First-principles data

Compound; Space group; Case; lab value; Method; Result
FeRh2Zn; P4/mmm; -; -; r2SCAN; formation energy from the elements -0.40 eV atom⁻¹
LaMg15; P-6m2; -; -; r2SCAN; "plasma energy 3.60 eV; Fermi-surface rms average of vF 5.02 ×10⁵ m/s; electrical resistivity times electron MFP 22.1 ×10⁻¹⁶ Ω m²; minimum plasma energy ħω_p 2.38 eV; largest principal value of ωp 4.07 eV; ρλ product along the best axis 18.2 ×10⁻¹⁶ Ω m²"
C13H12FNO4; P-1; -; -; r²SCAN+rVV10; "n(C 2p) per atom summed over filled states 2.6; VBM-referenced center of mass of the occupied C 2p partial DOS -5.24 eV; n(H 1s) per atom summed over filled states 0.6; VBM-referenced center of mass of the occupied H 1s partial DOS -5.51 eV; n(O 2p) per atom summed over filled states 4.5; VBM-referenced center of mass of the occupied O 2p partial DOS -4.12 eV"
BeGe3O7; Cmcm; temperature: 300; -; Boltzmann equation in PET-MAD, on a structure that the potential relaxed and DFT didn't; "fractional contribution of the wave-like channel to κph at T = 300 K from the BTE using a machine-learning potential (MLP) 1.60 %; τ_4ph⁻¹/τ_tot⁻¹ for heat-carrying phonons at T = 300 K (machine-learned potential, Boltzmann equation) 2.8 %; phonon mean-free-path at a normalised accumulated thermal conductivity of 0.5 at 300 K (Peierls–Boltzmann equation, ML interatomic potential) 80.0 nm; κL along a at 300 K (MLIP, BTE) 42.26 W/(m·K); b-axis lattice thermal conductivity at 300 K (machine-learned interatomic potential, phonon BTE) 14.88 W/(m·K); c-axis phonon thermal conductivity κph at T = 300 K (Boltzmann transport equation, MLFF) 23.61 W/(m·K)"
half-Heusler LiAlSi; -; -; -; r2SCAN; "phonon free energy at 50 K 55 meV per atom; phonon free energy at 100 K 54 meV per atom; phonon free energy at 200 K 46 meV per atom; phonon free energy at 298 K 30 meV per atom; phonon free energy at 600 K -59 meV per atom; phonon free energy at 1000 K -235 meV per atom"
Ir2Pb; Pnma; -; -; PBEsol; elastic Debye temperature θD 214.7 K
TbPuPBr2; P3m1; -; -; r²SCAN+rVV10; "net non-4f magnetic moment 5.61 μB per formula unit; magnetisation excluding the 4f contribution 0.47 T; spin polarization P at EF (%, excl. 4f moments) 33"
Y3LuS4Te2; P-1; P-1 ordered phase, 43% dissimilar pairs; -; r2SCAN; "hole eff. mass (directional harmonic avg.) 0.379 m_e; energy relative to the C2 ordering 0.662 meV per atom"
Cr; Im-3m; -; Debye temperature = 630 K (low-temperature value); r2SCAN; "maximum phonon frequency 308 cm^-1; average phonon wavenumber 236 cm^-1; θD (from mean phonon frequency) 453 K; width of the largest phonon bandgap 0 cm^-1; zero-point energy (ZPE) 43.9 meV per atom; mass-specific isochoric heat capacity at 298 K 0.430 J/g·K"
La2MgAlTe5; Cmc21; -; -; r²SCAN+rVV10; "n(Te 5p) per atom summed over filled states 4.6; band center ε_5p − EF of occupied Te states -4.00 eV"
Na2TlSbSe4; I-4m2; -; -; HSE06; calculated bandgap 0.00 eV
Mg2AgIn; Pmm2; -; -; r2SCAN; "Bader volume averaged over Mg sites 7.1 Å^3; Bader volume averaged over Ag sites 31.6 Å^3; Bader volume averaged over In sites 34.9 Å^3"